First-principles data

HSE predicts that monoclinic RbHgGeF6 (space group C2/m) has a volume of the conventional unit cell (36 atoms) of 746.3 Å³ and a volume per atom of 20.73 Å³. HSE predicts that hexagonal AuCuGa2O4 (space group P-6m2) has a cell volume V of 92.14 Å³ and a number of formula units Z of 1. GGA-PBEsol predicts that MgTiVO4 (space group Cm) (remark: not the ground state) has a conventional cell volume of 141.2 Å³, a number of atoms in the cell of 14 and a volume per atom of 10.09 Å³. PBE0 gives CdCl2-type NiI2 (space group R-3m) a unit-cell volume (hexagonal axes) of 304.4 Å³ and a number of formula units Z of 3. r2SCAN+rVV10 gives tetragonal Tl2HgTe4 (space group I-42d) a volume of the unit cell of 987.0 Å³ and a number of formula units Z of 4. rev-vdW-DF2 predicts that rhombohedral Sc2GeTe (space group R-3m) has a unit-cell volume (hexagonal axes) of 276.5 Å³ and a number of formula units Z of 3. LDA gives RbKCu2H4 (space group F-43m) a cell volume of 423.1 Å³ and a number of formula units Z of 4. r2SCAN+U gives YbNiO3 (space group P21/c) a conventional cell volume of 207.2 Å³, a number of atoms in the cell of 20 and a volume per atom of 10.36 Å³.